Computed values

formula & space group & method & result \\
\hline
BN & P-62c, hexagonal & r²SCAN+rVV10 & volume of the unit cell 254.5 Å³; number of formula units Z 14 \\
BiHg2Sr2Na2K2SbAs2 & Pm, monoclinic & r²SCAN & volume of the unit cell 357.5 Å³; number of formula units Z 1 \\
RhBaSiGe2 & Fmm2, orthorhombic & MACE-MPA-0 (machine-learned potential) & volume of the unit cell (Z = 4) 419.1 Å³ \\
La4ZnMgO8 & Cmmm, orthorhombic & SevenNet-l3i5 (machine-learned potential) & volume of the unit cell 390.9 Å³; number of formula units Z 2; volume per atom 13.96 Å³ \\
CuGeAsTe & R3m, rhombohedral & HSE06+D3 & volume of the unit cell (hexagonal axes) 281.8 Å³; number of formula units Z 3 \\
W2BeN4 & R-3m, rhombohedral & r²SCAN+rVV10 & volume of the unit cell (hexagonal axes) 203.1 Å³; number of formula units Z 3 \\
SrGa2PtO6 & R-3 & BEEF-vdW & volume of the unit cell (hexagonal axes, Z = 3) 425.8 Å³ \\
Lu4CGa2 & I4/mmm & r²SCAN+D3(BJ)-ATM & volume of the unit cell (14 atoms) 302.8 Å³ \\